1. MoPd (Pmma): HSE06 hybrid DFT (remark: without LO-TO splitting) highest Γ-point phonon frequency 220 cm-1
2. orthorhombic CdZn2SSe2 (Imm2, no. 44): HSE06 hybrid DFT calculated E_g^dir 2.255 eV